tetragonal potassium nickel sulfide (KNi2S2) in I4/mmm; DFT-PBEsol; unit cell volume (10 atoms): 171.7 Å³
monoclinic InBi2S4Cl in C2/m; DFT-PBEsol; unit cell volume: 362.0 Å³; number of atoms in the cell: 16
rhombohedral MgMnC2O6 in R32; r²SCAN+U; unit cell volume (hexagonal axes, 60 atoms): 588.0 Å³
NbRh in P4/mmm; PET-MAD-S 1.6 (machine-learned potential); unit cell volume (Z = 1): 31.33 Å³
tetragonal intermetallic AuCu2Zn in I4/mmm; TM; unit cell volume (Z = 2): 106.3 Å³
cubic calcium indate (CaIn2O4) in Fd-3m; DFT (r2SCAN); unit cell volume (56 atoms): 798.6 Å³
stannite SnHgCu2Se4; MACE-MPA-0+D3(BJ) (machine-learned potential); unit cell volume: 390.7 Å³; number of formula units Z: 2
Bi8O8Te3S in P4/mmm; MACE-MPA-0 (machine-learned potential); unit cell volume: 398.6 Å³; number of formula units Z: 1; volume per atom: 19.93 Å³